Within r2SCAN, Y6RhP2Se3 in No. 12 is found to have a DOS at EF of 0.47 per eV per atom.
Within r2SCAN with HSE06 band edges, a vacant oxygen site in delafossite CuScO2 in No. 166 (remark: further charges may be stable) is found to have a (+2/+1) thermodynamic transition level above the valence band edge of 0.74 eV, a (+2/+1) thermodynamic transition level below the conduction band edge of 2.86 eV, a (+1/0) thermodynamic transition level above the valence band edge of 1.18 eV, a donor ionization energy (+1/0) of 2.41 eV, a (0/-2) thermodynamic transition level above the valence band edge of 2.99 eV and a (0/-2) thermodynamic transition level below the conduction band edge of 0.61 eV.